crystal  theory  depth of the electron polaron state below the conduction band minimum [eV]  energy gain on self-trapping of an excess electron [eV]
corundum-type Nb₂Mg₄O₉  r2SCAN  1.71  0.58